First-principles data

Pb5SnSe6 in C2/m by PET-OMAD-S (machine-learned potential) -> volume of the unit cell (24 atoms) 674.2 Å³